According to r2SCAN+U shifted to the HSE06 gap, the chromium tin molybdenum oxide CrSnMoO6 (P42nm) has a refractive index in the long-wavelength limit of 2.44, an ion-clamped dielectric constant of 5.95, an optical constant n at 589 nm of 2.66, a birefringence in the long-wavelength limit of 0.104, a birefringence (λ = 589 nm) of 0.267 and a threshold energy for direct absorption of 1 per micrometer of 1.89 eV.
At the r2SCAN meta-GGA level, Al7P5Sb2 (R3m) shows a formation energy from the elements of -0.54 eV atom⁻¹.
At the r2SCAN+U shifted to the HSE06 gap level, the sodium lead nickel fluoride Na2PbNiF6 (C2/m) shows a refractive index in the long-wavelength limit of 1.58, an ion-clamped dielectric constant of 2.48, an optical constant n at 589 nm of 1.60, a birefringence in the long-wavelength limit of 0.013, a birefringence (λ = 589 nm) of 0.013 and an Abbe number of 39.
At the r2SCAN with spin–orbit coupling level, holes in mullite-type Bi2Al4O9 shows a Seebeck coefficient at 600 K and a carrier concentration of 1e+18 cm⁻³ of 739 uV/K, a Seebeck coefficient at 600 K and a carrier concentration of 1e+19 cm⁻³ of 541 uV/K, a Seebeck coefficient at 600 K and a carrier concentration of 1e+20 cm⁻³ of 345 uV/K and a Seebeck coefficient at 600 K and a carrier concentration of 1e+21 cm⁻³ of 164 uV/K.
According to r2SCAN meta-GGA, the zinc nickel fluoride ZnNiF6 (R-3) has a r2SCAN gap without SOC of 1.89 eV.
According to r2SCAN meta-GGA, La3Cu3Au (Imm2) has a per-atom electron population of the occupied Au(5d) states of 9.6 and a normalized first moment of the occupied Au 5d projected density of states about E_F of -5.23 eV.
At the r2SCAN+rVV10 level, the strontium sulfide SrS2 (C2/c) shows a ratio of bulk to shear moduli (K/G) of 2.14, a speed of sound (longitudinal) of 4.76 km s⁻¹, a transverse sound velocity of 2.55 km s⁻¹, a Debye velocity of 2.85 km s⁻¹, a Debye temperature of 289 K and an amorphous limit of the lattice thermal conductivity of 0.64 W/m-K.
At the r2SCAN with HSE06 band edges level, HfB2/β-Ga2O3(001) (remark: this method failed its lab check) shows an electron injection barrier of 0.45 eV and a hole injection barrier of 3.74 eV.
According to GGA-PBEsol, the Cr-Mn-Ga compound CrMn2Ga (Fm-3m) (+2.4% (001) biaxial strain, out-of-plane dimension fixed) (remark: doubtful) has a calculated electronic band gap of 0.00 eV.
According to r2SCAN meta-GGA, VGa2Al (I-4m2) has a percentage of solar radiation absorbed by an opaque slab of 48 %, a T_vis of a 10 nm film of 15 %, a hyperbolic bandwidth of 0.00 eV and an average interband contribution to Im(ε) in the 800–2500 nm range of 16.
At the r2SCAN meta-GGA level, MnSiB(0 0 1) (P21/m) shows a work function φ of 4.47 eV.
According to r2SCAN meta-GGA, the scandium zinc carbide Sc3Zn3C (Fd-3m) has an intraband plasma frequency of 1.73 eV, a √⟨v_F²⟩ of 2.05 ×10⁵ m/s and a λ × ρ_0 of 35.0 ×10⁻¹⁶ Ω m².